Within r2SCAN+rVV10, Al0.56Hf0.33Si0.11O0.688N0.688 glass (remark: a learned potential made the glass; this method failed its lab check; its conductivities tend to be low) is found to have an Allen–Feldman κ at 600 K of 1.07 W/(m·K).
Within r2SCAN+rVV10, Si23Te77 glass (remark: a learned potential made the glass; this method failed its lab check; its conductivities tend to be low) is found to have an Allen–Feldman κ at 600 K of 0.114 W/(m·K).
amorphous As30Ge20Sb20Te30 was studied in r2SCAN+rVV10 (remark: a learned potential made the glass; this method failed its lab check; its conductivities tend to be low), where its Allen–Feldman κ at 100 K equals 0.136 W/(m·K), its Allen–Feldman κ at 150 K equals 0.142 W/(m·K), its Allen–Feldman κ at 200 K equals 0.144 W/(m·K), its Allen–Feldman κ at 250 K equals 0.146 W/(m·K), its Allen–Feldman κ at 400 K equals 0.147 W/(m·K) and its Allen–Feldman κ at 500 K equals 0.147 W/(m·K).
20.5Al2O3·37.3GeO2·36.1SiO2·6SrO glass was studied in r2SCAN+rVV10 (remark: a learned potential made the glass; this method failed its lab check; its conductivities tend to be low), where its Allen–Feldman κ at 100 K equals 0.402 W/(m·K), its Allen–Feldman κ at 150 K equals 0.548 W/(m·K), its Allen–Feldman κ at 200 K equals 0.647 W/(m·K), its Allen–Feldman κ at 250 K equals 0.717 W/(m·K), its Allen–Feldman κ at 400 K equals 0.837 W/(m·K) and its Allen–Feldman κ at 500 K equals 0.878 W/(m·K).